Simulation summary

compound	symmetry	method	remark	net magnetic moment [μB/formula unit]
Sr₂Al₂SnSi	Imm2, #44	r²SCAN	-	0.00
RbK₄Cl₅	Pmmn, #59	r2SCAN+rVV10	-	0.00
RuCo	P3m1	PBEsol	another spin order may be lower	1.15
MgCdS₂	P4̄m2, #115	r²SCAN	-	0.00